Crystal; Symmetry; Case; Method; Remark; Result
Sc35GeN31; P4mm; -; r2SCAN; -; volume per atom 12 A^3/atom
ZnMgSi2P4; I-4; -; r2SCAN; -; C16 -0.8 GPa
Co2Fe7; P-3m1; -; r2SCAN; -; total magnetic moment per atom 2.4 μB/atom
Hf7Co6Cu2Sb8; Imm2; -; HSE06; -; theoretical E_g 1.1 eV
C14H10Cl2N2; P2_1/c; -; r2SCAN+rVV10; -; "absolute value of the nuclear quadrupole coupling constant of chlorine 67.2 MHz; highest zero-field quadrupole resonance frequency of the Cl nuclei 33.7 MHz"
amorphous As6Ge30Te64; -; -; r2SCAN+rVV10; a learned potential made the glass; "phonon heat capacity C_v(100 K) in the harmonic approximation 0.181 kJ/(kg K); phonon heat capacity C_v(150 K) in the harmonic approximation 0.205 kJ/(kg K); phonon heat capacity C_v(200 K) in the harmonic approximation 0.215 kJ/(kg K); phonon heat capacity C_v(250 K) in the harmonic approximation 0.221 kJ/(kg K); phonon heat capacity C_v(300 K) in the harmonic approximation 0.224 kJ/(kg K); phonon heat capacity C_v(400 K) in the harmonic approximation 0.227 kJ/(kg K)"
Cu7Ag2(11-20) slab; P-31m; thickness t = 6.8 Å; r2SCAN; doubtful; DOS near E_F (about ±0.2 eV) 0.348 states/eV per atom
Ni6GeS2; I4mm; -; HSE06; -; theoretical E_g 0.0 eV
Mg5B3O9F; Pnma; -; r2SCAN; -; "F-site V_zz -3.32 ×10²¹ V/m²; F quadrupolar asymmetry parameter η_Q 0.90"
Zn2AgHf; Fm-3m; -; LDA; -; formation energy from the elements -0.2 eV atom⁻¹
NbTaHf10Si20As4(100) slab; P-1; -; the study of adsorption in HSE06+D4 (starting from r2SCAN's structures); -; "ΔE_ads of H (HSE06-D4) -0.38 eV; HSE06-D4 adsorption energy of OH 0.05 eV; ΔΔE_ads(H − OH) with the D4-corrected HSE06 hybrid functional -0.43 eV"
Ca2Sr4Ba9; P-3m1; -; r2SCAN; -; "C11 20.2 GPa; C12 6.0 GPa; C13 4.0 GPa; C33 22.9 GPa; C44 5.4 GPa; C14 -3.8 GPa"
amorphous Sn0.55Zn0.21Mg0.17In0.07O1.585; -; -; r2SCAN; a learned potential made the glass; dielectric constant κ (static) 13.688
scandium bromide (ScBr3); R-3; freestanding sheet, 3 monolayers; rVV10; -; energy of cleavage 0.3 J m-2
CdMgBeSSe2; Pmn2_1; m/n superlattice, m = 2, n = 2; PBEsol; -; m_h* (harmonic average over directions) 0.392 m_0
Pb8S2Te5Se; P2/m; -; HSE06; -; "mean separation ⟨d⟩ between selenium and its 6 closest neighbors 3.121 Å; mean separation ⟨d⟩ between tellurium and its 6 closest neighbors 3.232 Å"
wurtzite-stannite MgCu2SiSe4; -; -; r2SCAN; -; "dimensionless Fröhlich coupling strength for electrons 0.254; polaron binding energy E_pol (electron) 9.1 meV; electron effective mass including polaronic renormalisation 0.18 m_0; hole Fröhlich coupling constant 0.566; E_bind of the hole polaron 21 meV; effective longitudinal optical phonon frequency 36 meV"
Cu4LaCa2Si4; Immm; -; r2SCAN; -; "C11 179 GPa; C12 41.0 GPa; C13 65.2 GPa; C22 139 GPa; C23 58.2 GPa; C33 151 GPa"
Y8NSe3S3; R-3m; -; r2SCAN; -; "volume-normalized absorption cross section of a small nanosphere in water (400–700 nm) 38 μm²/μm³; volume-normalized absorption cross section of a small nanosphere in water (700–1350 nm) 6.3 μm²/μm³"
PdCaO3; P6_322; -; r2SCAN; -; "number of electrons in occupied 4d states per Pd atom 7.9; centroid of the occupied Pd 4d PDOS (E_VBM = 0) -3.86 eV; number of electrons in occupied 2p states per O atom 5.0; centroid of the occupied O 2p PDOS (E_VBM = 0) -2.66 eV"
Y2Sc2CBi2; I4/mmm; -; r2SCAN; -; "shear elastic modulus 42.3 GPa; elastic modulus 107 GPa; Poisson coefficient 0.26; theoretical density 7.02 g/cm^3; incompressibility K 74.8 GPa; universal anisotropy index A^U 1.4"
ZnIr2V; P4/mmm; -; MACE-MPA-0 (machine-learned potential); -; "single-crystal elastic constant C44 121.7 GPa; Poisson's ratio (Voigt–Reuss–Hill average) 0.320; longitudinal sound velocity v_l (polycrystalline) 4.836 km s⁻¹; S-wave velocity of the polycrystalline material 2.491 km s⁻¹; Debye temperature Θ_D from the average sound velocity 344.2 K"
Ge0.857Pb0.143Te; R3m; random alloy; HSE06; -; theoretical E_g 0.9 eV
AcCsF4; P4/mmm; under uniaxial strain of +2% in the [001] direction; HSE06+BSE; -; "E_b^exc of the direct-exciton ground state 1.150 eV; real part of the complex refractive index at 589 nm with excitonic effects 1.600"
Zn9Pt4Zr11; Cmmm; -; r2SCAN; -; D(E_F) 0.52 per eV per atom
ZnCu2SiSe2Te2; Fmm2; -; PBEsol; -; "softest optical mode frequency at q = 0 (negative if unstable) 53.02 1/cm; directionally averaged lattice thermal conductivity κ_L at 300 K 6.179 W/m·K; direction-averaged lattice contribution to the thermal conductivity at 300 K with every element isotopically pure 6.292 W/m·K"
AlZn4Sc5; P4/mmm; -; OFR2; -; formation energy from the elements -0.4 eV atom⁻¹
Ba3H5Cl; Cmcm; -; HSE06; -; "theoretical direct band gap 3.49 eV; theoretical energy gap including spin-orbit interaction 3.38 eV"
B2 AlIr; Pm-3m; -; r2SCAN+SOC; The undoped crystal's own electrons and holes change the coefficient by 10 μV/K or more up to 10²¹ per cm³ at 300 K, up to 10²¹ at 600 K and up to 10²¹ at 900 K, and the second set's often at heavier doping and lower temperature too. Those values, of which some even have their sign reversed, hang on the overlap, and on giving electrons and holes the same relaxation time. HSE06 gives these bands no gap; "relaxation-time-normalized electrical conductivity of the undoped crystal at 300 K 320 ×10¹⁸ per Ω m s; relaxation-time-normalized electrical conductivity of the undoped crystal at 600 K 320 ×10¹⁸ per Ω m s; relaxation-time-normalized electrical conductivity of the undoped crystal at 900 K 330 ×10¹⁸ per Ω m s"
Ru2ZrHfSb2; P-4m2; under uniaxial strain of -1.2% in the [110] direction; MACE-MPA-0 (machine-learned potential); -; softest optical mode frequency at q = 0 (negative if unstable) 94.09 1/cm
Fe2TiSr3O9; P4/mmm; under uniaxial strain of +1.6% in the [110] direction, other dimensions fixed; HSE06; -; theoretical E_g 0.0 eV
LaSi/Si(001) interface, with segregated As; -; -; r2SCAN with HSE06 band edges; this method failed its lab check; "Φ_Bn 0.29 eV; Φ_Bp 0.83 eV"